{"compound": "Sr2Cu(HSeO3)2(SeO3)2", "space_group": "#2", "method": "HSE06", "high-frequency dielectric constant ε∞": 3.03, "refractive index n": 1.74, "birefringence": 0.158, "sub-bandgap reflectance": 0.073, "high-frequency polarizability α∞ [Å³ per formula unit]": 28.9}
{"compound": "Cs2PbS2", "space_group": "#14", "method": "r2SCAN+rVV10", "E_above_hull [meV atom⁻¹]": 4, "cohesive energy Ec [eV atom⁻¹]": 3.25, "D_calc [g/cm³]": 4.75, "ΔHf (incl. SOC) [eV atom⁻¹]": -1.058}
{"compound": "NaSbF6", "space_group": "Fm-3m", "method": "r2SCAN", "electron effective mass [m_e]": 0.91}
{"compound": "Mn6CoNi", "space_group": "P-6m2", "system": "2 + 2 superlattice", "method": "MACE-MPA-0 (machine-learned potential)", "formation energy per atom [eV atom⁻¹]": 0.0}